According to r²SCAN, Ca6HfS8 in Fm-3m has a volume of the unit cell of 1443 Å³, a number of atoms in the cell of 60 and a volume per atom of 24.05 Å³.
According to PET-OMat-S (machine-learned potential), AgHgInTe3 in Cc has a volume of the unit cell of 858.1 Å³ and a number of formula units Z of 4.
According to rev-vdW-DF2, WTiTe4 in Cmm2 has a volume of the unit cell (12 atoms) of 315.8 Å³ and a volume per atom of 26.32 Å³.
According to r²SCAN, K2ReH9 in P-62m has a volume of the unit cell (Z = 3) of 432.0 Å³.
At the r²SCAN level, PbLaO2Cl in C2/m shows a volume of the unit cell of 424.8 Å³ and a number of atoms in the cell of 20.
At the PET-OMAD-S (machine-learned potential) level, YScCSe in P6_3mc shows a volume of the unit cell of 141.9 Å³ and a number of atoms in the cell of 8.
At the r2SCAN+rVV10 level, Rb2PtSeS in Imm2 shows a volume of the unit cell (Z = 2) of 272.4 Å³.
At the PET-MAD-S 1.6 (machine-learned potential) level, Na5CuAs2 in C2/m shows a volume of the unit cell (Z = 2) of 357.4 Å³.
At the r2SCAN+D3(BJ) level, TiTe2 (titanium ditelluride) in P6_3mc shows a volume of the unit cell (6 atoms) of 165.1 Å³ and a volume per atom of 27.51 Å³.
According to r2SCAN+D3, MnP-type palladium monogermanide has a volume of the unit cell of 126.9 Å³ and a number of formula units Z of 4.
At the PBEsol level, BaPdPO6 in P312 shows a volume of the unit cell of 120.2 Å³ and a number of formula units Z of 1.
At the MACE-MPA-0 (machine-learned potential) level, LaScO3 (lanthanum scandate) in P3m1 shows a volume of the unit cell of 208.2 Å³, a number of formula units Z of 3 and a volume per atom of 13.88 Å³.
At the r²SCAN level, Y2Co2Ga in Cmmm (remark: doubtful) shows a volume of the unit cell of 194.4 Å³ and a number of atoms in the cell of 10.
According to r²SCAN, ZnAl3SiN5 in P1 has a volume of the unit cell (Z = 1) of 103.5 Å³.
At the BEEF-vdW level, Na2ZnCl4 (sodium tetrachlorozincate) in Cmmm shows a volume of the unit cell of 342.6 Å³ and a number of formula units Z of 2.
At the BEEF-vdW level, SeP2O6F2 in P-3 shows a volume of the unit cell of 150.9 Å³, a number of atoms in the cell of 11 and a volume per atom of 13.72 Å³.